La₄InSnO (Cmcm) | r²SCAN | mean atomic volume: 30 Å³/atom